First-principles data

| crystal | symmetry | system | method | Fe solution energy E_sol [eV] | Fe solution enthalpy at saturation [eV] | change in crystal volume on incorporating a single iron impurity [Å³] |
|---|---|---|---|---|---|---|
| ZrTi5C3 | C2/m | dilute Fe impurity | DFT (r2SCAN) | 1.15 | 1.61 | 9.7 |